HgZnTe2 (space group P-4m2) / PBEsol / cell volume (4 atoms) 123.9 Å³
Ta<sub>2</sub>Co<sub>3</sub>Al intermetallic (space group P6<sub>3</sub>/mmc) / r2SCAN / cell volume (Z = 2) 158.4 Å³ / volume per atom 13.20 Å³
P2O2F4 (space group P-1) / r²SCAN+D4 / cell volume 243.5 Å³ / number of atoms in the cell 16
Cu<sub>8</sub>Ga intermetallic (space group I4/mmm) / r²SCAN+rVV10 / cell volume 209.0 Å³ / number of atoms in the cell 18
ordered Co<sub>2</sub>Si<sub>0.75</sub>Ge<sub>0.25</sub> (space group Pm-3m) / PET-OMat-S (machine-learned potential) / cell volume 150.3 Å³ / number of atoms in the cell 12
thallium zinc palladium fluoride (Tl<sub>3</sub>Zn<sub>2</sub>PdF<sub>9</sub>) (space group P-3m1) / r2SCAN / cell volume 219.3 Å³ / number of formula units Z 1
Ca4Al6O12S (space group I-43m) / r2SCAN / cell volume 734.6 Å³ / number of formula units Z 2 / volume per atom 15.97 Å³
Na2In2GeSe6 (space group Cc) / r2SCAN / cell volume (44 atoms) 1287 Å³ / volume per atom 29.26 Å³
ordered GaAs<sub>0.5</sub>Sb<sub>0.5</sub> (space group P-4m2) / r2SCAN / cell volume (8 atoms) 205.7 Å³
AgCuIn<sub>4</sub> intermetallic (space group I422) / PBEsol / cell volume (Z = 2) 244.1 Å³
ordered Sn<sub>0.25</sub>Ge<sub>0.75</sub> (space group P3m1) / PBE+D3(BJ) / cell volume (4 atoms) 105.7 Å³ / volume per atom 26.43 Å³
scandium iridium gold antimonide (Sc<sub>2</sub>IrAuSb<sub>2</sub>) (space group I-42d) / PBE / cell volume 531.8 Å³ / number of formula units Z 4 / volume per atom 22.16 Å³
copper zinc hydride (CuZnH<sub>2</sub>) (space group P4/mmm) / PET-OMAD-S (machine-learned potential) / cell volume (Z = 1) 32.59 Å³
NaAuAs (space group P63/mmc) / WC / cell volume 134.1 Å³ / number of formula units Z 2
sodium lanthanum selenide (NaLaSe<sub>2</sub>) (space group R-3m) / PET-MAD-S 1.6 (machine-learned potential) / cell volume (hexagonal axes) 338.9 Å³ / number of atoms in the cell 12
BaTiS<sub>3</sub> (barium titanium sulfide) (space group P4mm) / MACE-MPA-0 (machine-learned potential) / cell volume (Z = 1) 114.2 Å³